{"compound": "monoclinic TlTaP2O8", "space_group": "#12", "method": "r²SCAN", "volume of the conventional unit cell (Z = 2) [Å³]": 378.2}
{"compound": "tetragonal In2Zr", "space_group": "#141", "method": "r²SCAN", "volume of the conventional unit cell (24 atoms) [Å³]": 531.4}